According to r²SCAN, trigonal CrAg2S2F (P-3m1) has a valence-band separation Ev1 − Ev2 within the VBM spin channel of 0.00 eV.
At the r²SCAN+rVV10 level, monoclinic C32H22CuF2N6S4 (C2/m) shows a valence-band separation Ev1 − Ev2 within the VBM spin channel of 0.23 eV and an energy separation between the spin-up and spin-down valence-band maxima of 0.16 eV.
According to r²SCAN+rVV10, triclinic PdTlLi2Br6 (P-1) has a valence-band separation Ev1 − Ev2 within the VBM spin channel of 0.65 eV.
At the r²SCAN+U level, Rb2KMn2F7 (I4/mmm) shows a valence-band separation Ev1 − Ev2 within the VBM spin channel of 0.00 eV.
At the r²SCAN level, tetragonal PdTl2F5 (P4/mmm) shows a valence-band separation Ev1 − Ev2 within the VBM spin channel of 0.94 eV.
According to r²SCAN+U, triclinic W3AlO8 (P-1) has a valence-band separation Ev1 − Ev2 within the VBM spin channel of 0.03 eV.
According to r²SCAN, trigonal Pu2CdBa3O9 (P-3m1) has a valence-band separation Ev1 − Ev2 within the VBM spin channel of 0.00 eV.
At the r²SCAN+U level, tetragonal WMnLaSrO6 (I-4) shows a valence-band separation Ev1 − Ev2 within the VBM spin channel of 0.55 eV.
At the r²SCAN level, monoclinic BaLa2IrO8 (P2/m) shows a valence-band separation Ev1 − Ev2 within the VBM spin channel of 0.05 eV.
At the r²SCAN+rVV10 level, triclinic AuNa2TeI6 (P1) shows a valence-band separation Ev1 − Ev2 within the VBM spin channel of 0.11 eV.
At the r²SCAN+U level, orthorhombic Fe2Li2SiO6 (C222) shows a valence-band separation Ev1 − Ev2 within the VBM spin channel of 0.07 eV.
At the r²SCAN+rVV10 level, triclinic C8H4Cl12CuN6 (P-1) shows a valence-band separation Ev1 − Ev2 within the VBM spin channel of 0.85 eV and an energy separation between the spin-up and spin-down valence-band maxima of 0.67 eV.
According to r²SCAN, Na4Pu3AsS8 (R-3m) has a valence-band separation Ev1 − Ev2 within the VBM spin channel of 0.00 eV and an energy separation between the spin-up and spin-down valence-band maxima of 1.43 eV.
According to r²SCAN+U+rVV10, triclinic MnHg2RbCl8 (P-1) has a valence-band separation Ev1 − Ev2 within the VBM spin channel of 0.14 eV.
According to r²SCAN, orthorhombic InScMnS3 (Pnma) has a valence-band separation Ev1 − Ev2 within the VBM spin channel of 0.00 eV.
At the r²SCAN+U level, orthorhombic MnLi2Cl4 (Imma) shows a valence-band separation Ev1 − Ev2 within the VBM spin channel of 0.00 eV.